Calculated properties

When AlNiTa (Cmcm, No. 63) is calculated with r²SCAN, the volume of the unit cell (24 atoms) is 332.2 Å³.
We ran PBEsol on AlSc2YN4 (Pmmm, No. 47) and found that its unit cell volume (Z = 1) is 90.53 Å³.
We ran HSE06 on TaTlBa2O6 (Fm-3m, No. 225) and found that its cell volume (40 atoms) is 594.3 Å³.
When SnZn3S4 (I-42m, No. 121) is calculated with PET-OMat-S (machine-learned potential), the volume of the unit cell is 371.5 Å³ and the number of formula units Z is 2.
When rock-salt tin(II) selenide (Fm-3m, No. 225) is calculated with PBE, the unit cell volume (Z = 4) is 224.8 Å³.
When BiAuIn2 (F-43m, No. 216) is calculated with PBE, the unit cell volume is 416.8 Å³ and the number of atoms in the cell is 16.
When mercuric fluorosilicate (HgSiF6) (R-3, No. 148) is calculated with r²SCAN, the conventional cell volume (hexagonal axes, Z = 3) is 298.0 Å³.
When SnZrSrBaO6 (F-43m, No. 216) is calculated with r²SCAN, the unit-cell volume is 566.0 Å³ and the number of formula units Z is 4.
We ran HSE12s on CrTiP (P-62m, No. 189) and found that its unit cell volume is 111.0 Å³, its number of formula units Z is 3 and its volume per atom is 12.33 Å³.
We ran AM05 on CaIr2As2 (I4/mmm) and found that its cell volume V (10 atoms) is 186.7 Å³.
We ran SevenNet-l3i5 (machine-learned potential) on In3Au4Sb3 (P3m1, No. 156) and found that its conventional cell volume (10 atoms) is 249.3 Å³.
We ran r²SCAN on Hg2SnMgS4 (Cm, No. 8) and found that its conventional cell volume is 384.5 Å³ and its number of formula units Z is 2.